Simulation summary

Crystal	Space group	Case	Functional	Remark	Result
InRbCl₂F₂	#123	-	HSE06	-	calculated smallest direct band-gap energy E<sub>g</sub>,dir 5.15 eV; bandgap calculated with spin–orbit coupling (SOC) 4.89 eV
TlCuTeS3	Cmcm	-	r2SCAN	-	formation energy from the elements -0.2 eV/atom
SnFeRh<sub>2</sub>	I4/mmm	-	r2SCAN	-	n(Rh 4d) per atom summed over filled states 8.5; occupied Rh 4d band center relative to the Fermi level -2.94 eV; n(Fe 3d) per atom summed over filled states 6.4; occupied Fe 3d band center relative to the Fermi level -3.94 eV; n(Sn 5s) per atom summed over filled states 1.3; occupied Sn 5s band center relative to the Fermi level -8.93 eV
(2-1-12)-oriented AlYTeO<sub>6</sub> surface	P312	-	r2SCAN	-	surface formation energy 1.4 J/m2
V<sub>2</sub>OF<sub>7</sub>	Pc	-	r²SCAN+U+rVV10	-	magnetic moment per atom 0.1 μB per atom
BeAg2SiO4	I-4	-	PBEsol	-	hole effective mass (harmonic mean over directions) 2.650 m_0
Hf2CrB6	P6/mmm	-	r²SCAN + spin-orbit coupling	-	magnetocrystalline anisotropy K -0.35 MJ/m³; magnetic anisotropy ΔE -0.19 meV per magnetic atom; magnetization due to electron spin 0.31 T
C<sub>8</sub>H<sub>18</sub>N<sub>2</sub>O<sub>9</sub>	P2/c	-	r²SCAN+rVV10	-	calculated VBM–CBM gap 5.4 eV
HfCaN<sub>2</sub>	P4/nmm	-	optB88-vdW	-	formation energy from the elements -1.8 eV/atom
TiHf<sub>5</sub>C<sub>6</sub>	P4/mmm	-	r2SCAN	-	mass density 11.53 g/cm³; decomposition energy (negative if stable) 30 meV atom⁻¹; cohesive energy E<sub>c</sub> 7.89 eV/atom; DOS(E<sub>F</sub>) 0.11 per eV per atom
ScHfAu4	P4/mmm	-	r2SCAN	-	Sc 3d partial density of states at the Fermi level per eV per Sc atom 0.27; Hf 5d partial density of states at the Fermi level per eV per Hf atom 0.56; Au 5d partial density of states at the Fermi level per eV per Au atom 0.029
LuPd (111) on a PbClF (001) substrate	-	-	r²SCAN+rVV10	this method failed a lab check: work of separation	work of separation (WoS) 0.90 J/m2
Al<sub>2</sub>CuBr<sub>8</sub>	C2/m	-	r²SCAN+rVV10 shifted to the HSE06 gap	-	calculated absorption onset relative to the band gap 0.05 eV; E<sub>onset</sub> (direct absorption, α = 10/μm) 2.70 eV; absorption coefficient at 589 nm from direct transitions 0.00 per μm; limiting efficiency of a 0.5-micrometre-thick solar cell based on the direct absorption spectrum 18.1 %
Zr3NiRhPtAl3	P-6	-	r2SCAN	-	average QTAIM atomic volume of Zr 13.9 Å3; average QTAIM atomic volume of Ni 24.8 Å3; average QTAIM atomic volume of Rh 25.6 Å3; average QTAIM atomic volume of Pt 28.7 Å3; average QTAIM atomic volume of Al 10.5 Å3
(1 0 1)-oriented Mo<sub>2</sub>CaSrO<sub>8</sub> surface	I-4m2	outermost layer O, subsurface MoO and 2 O, from the bulk band edges	HSE06	-	surface IP 10.2 eV
PdPbF<sub>4</sub>	I4/mcm	at 300 K	r2SCAN	-	heat-carrier mean free path (median) 12 nm; κ-weighted median phonon speed 1.6 km/s; median τ of heat-carrying phonons 6.5 ps
Al<sub>2</sub>GaN<sub>3</sub>	Cc	substitutional magnesium impurity at the gallium site	r²SCAN with HSE06 band edges	further charges may be stable	zero-phonon line for electron capture in charge state 0 3.58 eV; Franck–Condon relaxation energy on electron trapping by the 0 charge state 0.59 eV; mean phonon energy ħω for electron capture at q = 0 73 meV; lower limit on the Huang–Rhys factor for electron capture by a center of charge 0 8.0; classical electron capture barrier for charge state 0 3.81 eV; peak emission energy E<sub>em</sub> for electron capture at charge 0 (if radiative) 2.99 eV
Pt<sub>5</sub>Ca<sub>2</sub>Si<sub>3</sub>	Ibam	-	r2SCAN	-	Ca 3d partial density of states at the Fermi level per eV per Ca atom 0.43; Pt 5d partial density of states at the Fermi level per eV per Pt atom 0.34; Si 3p partial density of states at the Fermi level per eV per Si atom 0.56
GaAuBi2	R3m	-	r2SCAN	-	min. optical phonon freq. at Γ (imag. as negative) 24.86 cm⁻¹
Ir<sub>12</sub>Y<sub>2</sub>P<sub>7</sub>	P-3	-	r2SCAN	-	modulus of elasticity in shear 61.9 GPa; E-modulus 171 GPa; Poisson's ratio 0.38; mass density 14.4 g/cm³; hydrostatic bulk modulus 237 GPa; A^U 1.5
ZrTi3Cr2Mn3Fe3	P3m1	-	r2SCAN	-	volume 14 Å^3/atom
NpScCaO<sub>6</sub>	P-31c	-	HSE06	-	calculated VBM–CBM gap 3.1 eV
Zn<sub>3</sub>MgS<sub>2</sub>Se<sub>2</sub>	Pmm2	-	PBEsol	-	B<sub>0</sub> 66 GPa
thallium chloroplatinate	Fm-3m, cubic	electrons	HSE06 + spin-orbit coupling	-	thermopower at 600 K for a doping level of 1e+18 cm⁻³ -620 μV K⁻¹; thermopower at 600 K for a doping level of 1e+19 cm⁻³ -422 μV K⁻¹; thermopower at 600 K for a doping level of 1e+20 cm⁻³ -230 μV K⁻¹; thermopower at 600 K for a doping level of 1e+21 cm⁻³ -76 μV K⁻¹
AlCoMn<sub>2</sub>	F-43m	-	N12	doubtful	min. optical phonon freq. at Γ (imag. as negative) 282.9 cm⁻¹
AcTlCs<sub>2</sub>Br<sub>6</sub>	P2<sub>1</sub>/c	-	r²SCAN+rVV10	-	energy above the hull (EAH) 59 meV atom⁻¹; cohesive energy E<sub>c</sub> 3.60 eV/atom; mass density 4.64 g/cm³; ΔE<sub>f</sub> with SOC -1.916 eV/atom
AlGa<sub>7</sub>Gd<sub>8</sub>O<sub>24</sub>	P-1	-	HSE06	-	calculated VBM–CBM gap 5.9 eV
SrNiF5	C2/c	-	HSE06	-	calculated VBM–CBM gap 3.6 eV
Zr<sub>3</sub>Sr<sub>2</sub>O<sub>8</sub>	C2/m	zirconium self-interstitial	DD-RSH-CAM	-	(4+/3+) level relative to the valence band maximum 4.94 eV; (4+/3+) level's depth below the conduction band minimum 2.26 eV; (+/0) level relative to the valence band maximum 6.11 eV; (+/0) level's depth below the conduction band minimum 1.09 eV; (0/-) level relative to the valence band maximum 6.48 eV; (0/-) level's depth below the conduction band minimum 0.72 eV
GaZn<sub>3</sub>Nb<sub>2</sub>	R-3m	neutral gallium-on-niobium antisite defect, 24-atom cell	LDA	-	DOS within ~0.4 eV of E<sub>F</sub> 0.482 states/eV per atom
hexagonal CuI (0001)A with a hexagonal BN (0001) overlayer	-	-	r²SCAN+rVV10 with HSE06 band edges	-	band offset VBM(BN) − VBM(CuI) -1.40 eV; band offset CBM(BN) − CBM(CuI) 1.52 eV
Y211 (BaY<sub>2</sub>CuO<sub>5</sub>)	Pnma	-	HSE06+D3	-	calculated smallest direct band-gap energy E<sub>g</sub>,dir 3.82 eV